A beryllium–carbon defect pair (BeAl–CN) in wurtzite aluminum nitride (space group #186) was studied in HSE, where its metastable (3+/2+) defect level above the top of the valence band equals 1.06 eV, its metastable (3+/2+) defect level below the bottom of the conduction band equals 4.54 eV, its metastable (2+/+) defect level above the top of the valence band equals 1.22 eV, its metastable (2+/+) defect level below the bottom of the conduction band equals 4.38 eV, its metastable (+/0) defect level above the top of the valence band equals 0.82 eV and its metastable (+/0) defect level below the bottom of the conduction band equals 4.78 eV.